{"formula": "cubic Ti2C", "sg": "Fd-3m, cubic", "xc": "PBEsol+DMFT at 600 K with a fixed double counting", "magnetic-ion contribution to the states at the poorer edge of the DMFT gap (0 if there is no gap or a wide band sets it) [%]": 0.00, "electronic heat capacity coefficient by DMFT [mJ/(mol K²)]": 3.3}
{"formula": "MoCr3Rh4", "sg": "I4/mmm", "xc": "PBEsol+DMFT", "remark": "not the ground state", "electronic specific heat coefficient [mJ/(mol K²)]": 23.784}
{"formula": "orthorhombic Al2Te3", "sg": "Imm2, orthorhombic", "xc": "PET-OMAD-S (machine-learned potential)", "softest optical mode frequency at q = 0 (negative if unstable) [cm^-1]": 36.54, "mean linear expansion coefficient α at 300 K [ppm/°C]": 12.21, "Gruneisen gamma at 300 K": 0.777, "C_p at 300 K [J/(mol K)]": 116.85, "third-law entropy at 298.15 K [J/(mol K)]": 191.45, "experiment": "Al2Te3 (phase not stated): heat capacity = 121.2 J/(mol K) (298 K)"}
{"formula": "tetragonal ordered W2.5Mo0.5Al", "sg": "P-4m2, tetragonal", "xc": "PBEsol+DMFT", "electronic specific heat coefficient [mJ/(mol K²)]": 4.176}
{"formula": "tetragonal TiZr5N6", "sg": "P4/mmm, tetragonal", "xc": "PBEsol+DMFT", "electronic specific heat coefficient [mJ/(mol K²)]": 10.76}
{"formula": "orthorhombic Ni(O2)F", "sg": "C222_1, orthorhombic", "xc": "r²SCAN+U", "vibrational entropy at 50 K [J/(mol K)]": 4.4, "vibrational entropy at 100 K [J/(mol K)]": 18.8, "vibrational entropy at 200 K [J/(mol K)]": 50.8, "vibrational entropy at 298 K [J/(mol K)]": 78.4, "vibrational entropy at 600 K [J/(mol K)]": 137.6, "vibrational entropy at 1000 K [J/(mol K)]": 186.0}
{"formula": "PdGeSeS2", "sg": "C2/m", "xc": "r²SCAN+rVV10", "vibrational entropy at 50 K [J/(mol K)]": 18.0, "vibrational entropy at 100 K [J/(mol K)]": 51.5, "vibrational entropy at 200 K [J/(mol K)]": 110.0, "vibrational entropy at 298 K [J/(mol K)]": 152.5, "vibrational entropy at 600 K [J/(mol K)]": 235.0, "vibrational entropy at 1000 K [J/(mol K)]": 297.5}
{"formula": "orthorhombic Y2ZnIn3", "sg": "Pmm2, orthorhombic", "xc": "DFT (r2SCAN)", "energy above hull (E_hull) [meV atom⁻¹]": 46, "energy of cohesion [eV/atom]": 3.36, "electronic DOS g(E_F) [per eV per atom]": 0.45, "band-structure Sommerfeld coefficient γ_band [mJ/(mol K²)]": 6.42, "density [g cm⁻³]": 6.81}
{"formula": "V3Te4Se2", "sg": "C2/m", "xc": "r²SCAN+DMFT at 600 K with a fixed double counting", "magnetic-ion contribution to the states at the poorer edge of the DMFT gap (0 if there is no gap or a wide band sets it) [%]": 0.00, "electronic heat capacity coefficient by DMFT [mJ/(mol K²)]": 49.5}
{"formula": "cubic CoPtZn2", "sg": "Fm-3m, cubic", "xc": "PBEsol+DMFT", "electronic specific heat coefficient [mJ/(mol K²)]": 7.548}
{"formula": "La2PBr2", "sg": "P-3m1", "xc": "r²SCAN+rVV10", "energy above hull (E_hull) [meV atom⁻¹]": 0.0, "energy of cohesion [eV/atom]": 5.07, "electronic DOS g(E_F) [per eV per atom]": 0.33, "band-structure Sommerfeld coefficient γ_band [mJ/(mol K²)]": 3.95, "density [g cm⁻³]": 4.95}
{"formula": "tetragonal Nb4Sn3", "sg": "I4/mmm, tetragonal", "xc": "PBEsol+DMFT", "electronic specific heat coefficient [mJ/(mol K²)]": 17.542}